SrTa2SO5 in Cm, No. 8; PBEsol; theoretical band gap: 3.27 eV
FeCm2SbO7 in Imma, No. 74; HSE06; theoretical band gap: 3.17 eV
LiAlSiS4 in I-4, No. 82; PBEsol+D3(BJ); theoretical band gap: 3.62 eV
SrAg2PuF8 in Pmmm; HSE06; theoretical band gap: 2.33 eV
Rb2AgCmBr6 in Fm-3m, No. 225; HSE06; theoretical band gap: 4.04 eV
Cr2ZrO7 in Pnnm, No. 58; HSE06; theoretical band gap: 0.35 eV
CsCaHgBr5 in C2/c, No. 15; r²SCAN+rVV10; theoretical band gap: 2.84 eV
Li2HgP4O12 in P21/c; HSE06; theoretical band gap: 5.26 eV
Ni3In2Se2 shandite; MS-PBEl; theoretical band gap: 0.00 eV
CsNaZnO2 in C2/c; r2SCAN; theoretical band gap: 2.86 eV
CuCl2, nanosheet, +2.4% in-plane uniaxial strain perpendicular to the shortest lattice vector, other dimensions fixed; HSE03; theoretical band gap: 2.19 eV
KSrPrBr6 in P-31c; HSE06 (remark: 4f levels left out); theoretical band gap: 5.35 eV
BiMnIn2S6 in P-1, No. 2; r2SCAN; theoretical band gap: 0.41 eV
Hf4ON in P2_1/c, No. 14; HSE06; theoretical band gap: 0.00 eV
Cu2CdGeSeTe3 in Cm, No. 8, (001) plane strained biaxially by +1.5%; HSE03+SOC; theoretical band gap: 0.33 eV
NiMn2Te4 in Fd-3m, No. 227; HSE06; theoretical band gap: 0.00 eV